{"compound": "Ti₆O₂N₃", "space_group": "C2/m", "method": "DFT-r2SCAN", "total magnetic moment per formula unit [μB]": 0.00}
{"compound": "hausmannite (Mn₃O₄)", "method": "SCAN", "remark": "in its own antiferromagnetic order", "total magnetic moment per formula unit [μB]": 0.00}